Simulation summary

| Crystal | Space group | Case | Functional | Result |
|---|---|---|---|---|
| Sr2MgBiP | #36 | conduction electrons | HSE06 + spin-orbit coupling | (S²σ/τ)_max at room temperature subject to abs(S) ≥ 100 μV/K 3.5 ×10¹⁰ W/(m K² s); (S²σ/τ)_max at T = 600 K subject to abs(S) ≥ 100 μV/K 9.7 ×10¹⁰ W/(m K² s); (S²σ/τ)_max at T = 900 K subject to abs(S) ≥ 100 μV/K 23 ×10¹⁰ W/(m K² s) |
| SnSO4 | #2 | p-type transport | HSE06 + spin-orbit coupling | peak τ-scaled power factor σS²/τ at room temperature 4.5 ×10¹⁰ W/(m K² s); peak τ-scaled power factor σS²/τ at 600 K 12 ×10¹⁰ W/(m K² s); peak τ-scaled power factor σS²/τ at 900 K 19 ×10¹⁰ W/(m K² s) |